Calculated properties

Calculations on Na2CuCl3 (space group I4/mmm) with r2SCAN meta-GGA yield a volume of the conventional unit cell of 239.1 Å³, a number of atoms in the cell of 12 and a volume per atom of 19.92 Å³.

Calculations on zinc-blende HgSe with r2SCAN meta-GGA yield a volume of the conventional unit cell (Z = 4) of 236.5 Å³.

Calculations on 3R-NbSe2 with PBE+D3(BJ) yield a volume of the conventional unit cell (hexagonal axes) of 187.7 Å³ and a number of atoms in the cell of 9.

Calculations on Mg3Cu3P4 (space group P-43m) with PET-OMat-S (machine-learned potential) yield a volume of the conventional unit cell (Z = 1) of 180.2 Å³.

With DFT (PBE), we obtain for TlF (space group P4/nmm) a volume of the conventional unit cell (Z = 2) of 111.3 Å³.

Calculations on CuGa2Se3S (space group P1) with r2SCAN meta-GGA yield a volume of the conventional unit cell of 157.6 Å³ and a number of atoms in the cell of 7.

With DFT (PBEsol), we obtain for Ca2CdN2 (space group I4/mmm) a volume of the conventional unit cell (10 atoms) of 168.5 Å³.

Calculations on In5NAs4 (space group Imm2) with SCAN+rVV10 yield a volume of the conventional unit cell (20 atoms) of 498.8 Å³.

Calculations on C8H4N2Se2 (space group P21/c) with rVV10 yield a volume of the conventional unit cell (32 atoms) of 392.5 Å³ and a volume per atom of 12.27 Å³.

Calculations on wurtzite LaN (space group P63mc) with r2SCAN meta-GGA yield a volume of the conventional unit cell (Z = 2) of 87.68 Å³.

With PBE+D4, we obtain for Se (space group Pbam) a volume of the conventional unit cell (4 atoms) of 88.56 Å³.

With r2SCAN meta-GGA, we obtain for Nb2Au (space group C2/m) a volume of the conventional unit cell of 214.0 Å³ and a number of atoms in the cell of 12.

With DFT-LDA, we obtain for Pb3MgS2Se2 (space group R3m) a volume of the conventional unit cell (hexagonal axes, 24 atoms) of 593.6 Å³.

With DFT (PBEsol), we obtain for W4Mo3 (space group Fmmm) a volume of the conventional unit cell (28 atoms) of 435.9 Å³.

Calculations on Ti3Rh2Pt (space group P4/mmm) with PET-MAD-S 1.6 (machine-learned potential) yield a volume of the conventional unit cell (Z = 1) of 90.25 Å³.

Calculations on MgSn3Se4 (space group Cmmm) with r2SCAN meta-GGA yield a volume of the conventional unit cell (16 atoms) of 412.5 Å³.

With PET-OMat-S (machine-learned potential), we obtain for Pd2Pt2Al (space group I4/mmm) a volume of the conventional unit cell (Z = 2) of 150.0 Å³.

Calculations on BaLa2Pt (space group R-3m) with DFT (PBEsol) yield a volume of the conventional unit cell (hexagonal axes, 12 atoms) of 463.7 Å³.

Calculations on CdGaAlSeS2Te (space group P1) with HSE06 hybrid DFT yield a volume of the conventional unit cell of 183.1 Å³, a number of atoms in the cell of 7 and a volume per atom of 26.16 Å³.

Calculations on BeB2C2 (space group Pnnm) with r2SCAN meta-GGA yield a volume of the conventional unit cell (10 atoms) of 61.50 Å³ and a volume per atom of 6.150 Å³.

Calculations on MgCdGa4O8 (space group F-43m) with DFT (PBEsol) yield a volume of the conventional unit cell of 616.5 Å³ and a number of formula units Z of 4.

Calculations on La2In2O2Se3S (space group Pmc21) with DFT (PBEsol) yield a volume of the conventional unit cell of 415.7 Å³ and a number of formula units Z of 2.

With DFT-LDA, we obtain for FrLuO2 (space group P63/mmc) a volume of the conventional unit cell (Z = 2) of 139.7 Å³.

With DFT-LDA, we obtain for PrPt (space group Pnma) a volume of the conventional unit cell of 185.9 Å³ and a number of atoms in the cell of 8.